r2SCAN gives BiNbO₄ (Pbcn, no. 60) a conventional cell volume of 340.2 Å³, a number of atoms in the cell of 24 and a volume per atom of 14.18 Å³.